When Zn2Ga5Al2 (No. 46) is calculated with r²SCAN, the DOS at the Fermi level is 0.32 per eV per atom.
When Ti2Ge3Si (No. 51) is calculated with r²SCAN, the DOS at the Fermi level is 0.24 per eV per atom.
We ran r²SCAN on MnAl2 (Cmcm) and found that its DOS at the Fermi level is 0.36 per eV per atom.
When SnAs3Te6 (No. 11) is calculated with r2SCAN+rVV10, the DOS at the Fermi level is 0.28 per eV per atom.
We ran r²SCAN on CaAgIn6 (No. 65) and found that its DOS at the Fermi level is 0.37 per eV per atom.
When K2SrZnBi2 (No. 26) is calculated with r2SCAN+rVV10, the DOS at the Fermi level is 0.004 per eV per atom.
We ran r²SCAN on CaYPd4Ga2 (P-6m2) and found that its DOS at the Fermi level is 0.48 per eV per atom.
We ran r²SCAN on LaScZn2 (P4/mmm) and found that its DOS at the Fermi level is 0.80 per eV per atom.